HSE06 + spin-orbit coupling gives electron transport in BaAl2Sb2O7 (#155) a maximum PF/τ at 300 K of 15 ×10¹⁰ W/(m K² s), a maximum PF/τ at 600 K of 28 ×10¹⁰ W/(m K² s) and a maximum PF/τ at 900 K of 40 ×10¹⁰ W/(m K² s).

HSE06 + spin-orbit coupling predicts that electron transport in ordered SrSe0.5S0.5 (#123) has a maximum PF/τ at 300 K of 10 ×10¹⁰ W/(m K² s), a maximum PF/τ at 600 K of 28 ×10¹⁰ W/(m K² s) and a maximum PF/τ at 900 K of 51 ×10¹⁰ W/(m K² s).

r²SCAN + spin-orbit coupling gives electrons in Sc(NH3)Br3 (P-1) (remark: The electrons are so heavy that they may hop rather than move in bands, which the calculation assumes) a maximum PF/τ at 300 K of 4.6 ×10¹⁰ W/(m K² s).

r²SCAN + spin-orbit coupling predicts that hole-type charge carriers in CuAuS4 (#13) (remark: The undoped crystal's own electrons and holes change the coefficient by 10 μV/K or more up to 10¹⁸ per cm³ at 300 K, up to 10¹⁹ at 600 K and up to 10²⁰ at 900 K, and the second set's often at heavier doping and lower temperature too. Those values, of which some even have their sign reversed, hang on the gap, and on giving electrons and holes the same relaxation time. r2SCAN usually makes a gap too narrow. HSE06 gives these bands a gap of 0.71 eV) has a maximum PF/τ at 300 K of 8.1 ×10¹⁰ W/(m K² s), a maximum PF/τ at 600 K of 29 ×10¹⁰ W/(m K² s) and a maximum PF/τ at 900 K of 49 ×10¹⁰ W/(m K² s).

HSE06 + spin-orbit coupling gives electron transport in Sr2Zr7O16 (#148) a maximum PF/τ at 300 K of 18 ×10¹⁰ W/(m K² s), a maximum PF/τ at 600 K of 27 ×10¹⁰ W/(m K² s) and a maximum PF/τ at 900 K of 30 ×10¹⁰ W/(m K² s).

r²SCAN + spin-orbit coupling predicts that electron transport in Ag3WO3F3 (#146) has a maximum PF/τ at 300 K of 3.7 ×10¹⁰ W/(m K² s), a maximum PF/τ at 600 K of 10 ×10¹⁰ W/(m K² s) and a maximum PF/τ at 900 K of 19 ×10¹⁰ W/(m K² s).

HSE06 + spin-orbit coupling gives hole-type charge carriers in wurtzite-stannite Cu2HgSiSe4 a maximum PF/τ at 300 K of 7.3 ×10¹⁰ W/(m K² s), a maximum PF/τ at 600 K of 23 ×10¹⁰ W/(m K² s) and a maximum PF/τ at 900 K of 39 ×10¹⁰ W/(m K² s).

HSE06 + spin-orbit coupling predicts that hole-type charge carriers in BaSrZnAs2 (#36) has a maximum power factor per unit relaxation time (PF/τ) for Seebeck magnitudes ≥ 100 μV/K at 300 K of 5.4 ×10¹⁰ W/(m K² s).

HSE06 + spin-orbit coupling gives hole-type charge carriers in YAgSn2Se4 (#10) a maximum PF/τ at 300 K of 19 ×10¹⁰ W/(m K² s), a maximum PF/τ at 600 K of 46 ×10¹⁰ W/(m K² s) and a maximum PF/τ at 900 K of 71 ×10¹⁰ W/(m K² s).

HSE06 + spin-orbit coupling gives electron transport in ordered In0.875Al0.125Sb (#216) a maximum PF/τ at 300 K of 0.62 ×10¹⁰ W/(m K² s), a maximum PF/τ at 600 K of 7.1 ×10¹⁰ W/(m K² s) and a maximum PF/τ at 900 K of 23 ×10¹⁰ W/(m K² s).

r²SCAN + spin-orbit coupling predicts that holes in Mg4V2O9 (P-3c1) has a maximum PF/τ at 300 K of 24 ×10¹⁰ W/(m K² s), a maximum PF/τ at 600 K of 29 ×10¹⁰ W/(m K² s) and a maximum PF/τ at 900 K of 28 ×10¹⁰ W/(m K² s).

r²SCAN + spin-orbit coupling predicts that electron transport in SrCaLaBiO6 (#7) has a maximum power factor per unit relaxation time (PF/τ) for Seebeck magnitudes ≥ 100 μV/K at 300 K of 6.6 ×10¹⁰ W/(m K² s).